Simulation summary

| crystal | space group | case | method | median speed (heat carriers along the worst direction) [km/s] | median lifetime (heat carriers along the worst direction) [ps] |
|---|---|---|---|---|---|
| orthorhombic Ba2MgSnS5 | Cmc2_1 | 300 K | r2SCAN+rVV10 | 1.9 | 13 |